Computed values

Task: estimate the GFN1-xTB (tight binding) result for Ga2AlAs3 [Imm2].
Answer: volume of the conventional unit cell (Z = 2) 278.5 Å³

Q: What does r2SCAN give for Co<sub>3</sub>Pt<sub>4</sub>Cu [I4/mmm, No. 139]?
A: The volume of the conventional unit cell is 217.1 Å³ and the number of atoms in the cell is 16.